Computed values

Compound & Symmetry & Functional & Remark & Magnetic moment [μB/formula unit] \\
\hline
trigonal CoRhRu & P3m1 & DFT-PBEsol & another spin order may be lower & 1.81 \\
orthorhombic BaBiSb$_{2}$Sr & Imm2 & r2SCAN+rVV10 & - & 0.00 \\
rhombohedral N$_{8}$Zr$_{7}$ & R-3m & DFT-r2SCAN & - & 0.00 \\
Ti3V2Al3 & Immm & DFT-r2SCAN & - & 0.00 \\
orthorhombic BaRuO$_{3}$ (barium ruthenate) & Imma & DFT-r2SCAN & doubtful; another spin order may be lower & 2.10 \\
hexagonal LuNiP & P-6m2 & DFT-r2SCAN & - & 0.00 \\
trigonal Ac$_{2}$F$_{2}$Ge & P-3m1 & DFT-r2SCAN & - & 0.00 \\
trigonal Mn$_{2}$Ru(CN)$_{6}$ (manganese(II) hexacyanoruthenate(II)) & P-31m & DFT-r2SCAN & - & 0.00 \\
cubic LiNiRuSi & F-43m & DFT-r2SCAN & - & 0.00 \\
Ca2Co3Cd & R-3m & DFT (LDA) & another spin order may be lower & 3.05 \\
hexagonal CoInNi & P6$_{3}$/mmc & SCAN & another spin order may be lower & 1.74 \\
ReOCl2 & C2/m & r2SCAN+rVV10 & - & 0.00 \\
orthorhombic BeMgO$_{3}$Zn & Pmn2$_{1}$ & DFT-r2SCAN & - & 0.00 \\
monoclinic NbOCl$_{3}$·H$_{2}$O & P2$_{1}$/c & DFT-r2SCAN & - & 0.00 \\
MgHfS2 & P63/mmc & DFT-r2SCAN & - & 0.00 \\
cubic CaGaTiZn & F-43m & DFT (LDA) & - & 0.00 \\
defect chalcopyrite CdAl2Se4 & I-4 & r2SCAN+rVV10 & - & 0.00 \\
cubic BeCr$_{2}$S$_{4}$ & Fd-3m & DFT-r2SCAN & - & 0.00 \\
tetragonal Al$_{2}$MgTe$_{4}$ & I-4 & r2SCAN+rVV10 & - & 0.00 \\
rhombohedral KP$_{3}$Zn$_{4}$ & R-3m & HSEsol & - & 0.00 \\
monoclinic GeO$_{6}$Ta$_{2}$ & C2/c & DFT-PBEsol & - & 0.00 \\
tetragonal AuCa$_{3}$Ru$_{2}$ & P4/mmm & DFT-HSE06 & doubtful; another spin order may be lower & 2.97 \\
Co3Al3Si4 & Im-3m & DFT-PBE & - & 0.00 \\
Tl2FeF5 & P4/mmm & DFT-r2SCAN & - & 0.00 \\